{"formula": "Nd3Os", "sg": "Pnma", "xc": "r2SCAN", "unit cell volume [Å³]": 473.3, "number of atoms in the cell": 16}
{"formula": "Ba3GaAl5Si2O16", "sg": "P1", "xc": "r2SCAN", "unit cell volume [Å³]": 409.1, "number of formula units Z": 1, "volume per atom [Å³]": 15.15}
{"formula": "ordered In0.5Ga0.5As", "sg": "Fdd2", "xc": "LDA", "unit cell volume (32 atoms) [Å³]": 793.2}
{"formula": "InSn", "sg": "P-6m2", "xc": "r2SCAN", "unit cell volume (Z = 3) [Å³]": 161.8}
{"formula": "B3Al5Sb7As", "sg": "R3m", "xc": "PET-MAD-S 1.6+D3(BJ) (machine-learned potential)", "unit cell volume (hexagonal axes, 48 atoms) [Å³]": 1148}
{"formula": "Ti2In", "sg": "P6_3/mmc", "xc": "rMS-RPBEl", "unit cell volume (Z = 2) [Å³]": 111.4}
{"formula": "BaSr", "sg": "I4_1/amd", "xc": "r2SCAN", "unit cell volume [Å³]": 957.5, "number of formula units Z": 8, "volume per atom [Å³]": 59.85}
{"formula": "Hf6CrRu5", "sg": "Immm", "xc": "r2SCAN", "unit cell volume [Å³]": 405.8, "number of formula units Z": 2}
{"formula": "Ba3AgHBrF3", "sg": "Imm2", "xc": "r2SCAN", "unit cell volume [Å³]": 430.4, "number of atoms in the cell": 18, "volume per atom [Å³]": 23.91}
{"formula": "KNa2BS3", "sg": "Pmmn", "xc": "r2SCAN+rVV10", "unit cell volume (14 atoms) [Å³]": 333.5}
{"formula": "Li2CrV3O8", "sg": "C2/c", "xc": "r2SCAN+U", "unit cell volume (Z = 4) [Å³]": 565.0, "volume per atom [Å³]": 10.09}
{"formula": "Y3Mg3Ag2Ga", "sg": "P-62m", "xc": "r2SCAN", "unit cell volume [Å³]": 209.9, "number of atoms in the cell": 9}
{"formula": "K4ZnAs2", "sg": "R-3m", "xc": "PBEsol", "unit cell volume (hexagonal axes, 21 atoms) [Å³]": 748.5, "volume per atom [Å³]": 35.64}
{"formula": "SiGe", "sg": "R-3m", "xc": "LAK", "unit cell volume (hexagonal axes) [Å³]": 265.7, "number of formula units Z": 6}
{"formula": "KGd2H2S2", "sg": "I4/mmm", "xc": "r2SCAN", "unit cell volume (Z = 2) [Å³]": 260.5}
{"formula": "Pb3CdSnS5", "sg": "R3m", "xc": "HSE06", "unit cell volume (hexagonal axes) [Å³]": 744.1, "number of formula units Z": 3}
{"formula": "Cs6H2Br3Cl", "sg": "C2/m", "xc": "r2SCAN+rVV10", "unit cell volume [Å³]": 982.3, "number of formula units Z": 2}
{"formula": "Ra2Mo3As3", "sg": "P-6m2", "xc": "r2SCAN+rVV10", "unit cell volume [Å³]": 401.1, "number of atoms in the cell": 16}
{"formula": "PrCoMnSi2", "sg": "I-4m2", "xc": "SevenNet-0 (machine-learned potential)", "unit cell volume [Å³]": 163.2, "number of formula units Z": 2}
{"formula": "TaPO", "sg": "P2_1/c", "xc": "PBE", "unit cell volume (12 atoms) [Å³]": 174.4}
{"formula": "stage-2 lithiated graphite (LiC12)", "xc": "PBE+D3(BJ)", "unit cell volume (13 atoms) [Å³]": 111.3, "volume per atom [Å³]": 8.558}
{"formula": "Cs2RbYbCl5", "sg": "P4/mmm", "xc": "r2SCAN+rVV10", "unit cell volume [Å³]": 325.0, "number of atoms in the cell": 9}
{"formula": "β-USi2", "xc": "SevenNet-0 (machine-learned potential)", "unit cell volume [Å³]": 53.51, "number of atoms in the cell": 3}
{"formula": "B2 PdAl", "sg": "Pm-3m", "xc": "LDA", "unit cell volume (2 atoms) [Å³]": 27.61}
{"formula": "EuOH", "sg": "R-3m", "xc": "PBEsol", "unit cell volume (hexagonal axes, Z = 6) [Å³]": 237.2, "volume per atom [Å³]": 13.18}
{"formula": "Ni2PdCu6", "sg": "P-6m2", "xc": "r2SCAN", "unit cell volume [Å³]": 106.6, "number of formula units Z": 1, "volume per atom [Å³]": 11.84}
{"formula": "Na3VO8", "sg": "I-42m", "xc": "LDA+U", "unit cell volume [Å³]": 257.6, "number of formula units Z": 2}
{"formula": "Cu2Hg4Al2TeSe7", "sg": "Pm", "xc": "PBEsol", "unit cell volume [Å³]": 407.6, "number of formula units Z": 1}
{"formula": "Nb2Si2C3", "sg": "I4/mmm", "xc": "PBEsol", "unit cell volume [Å³]": 156.4, "number of atoms in the cell": 14}
{"formula": "Ni4AlCrTi9O25", "sg": "P2_1", "xc": "r2SCAN+U", "unit cell volume [Å³]": 898.4, "number of formula units Z": 2}
{"formula": "RuCoPt2Si8", "sg": "P4mm", "xc": "PBEsol", "unit cell volume (Z = 1) [Å³]": 176.6, "volume per atom [Å³]": 14.72}
{"formula": "CoPd2Ni4", "sg": "R3m", "xc": "EAM (force field)", "unit cell volume (hexagonal axes) [Å³]": 258.3, "number of formula units Z": 3}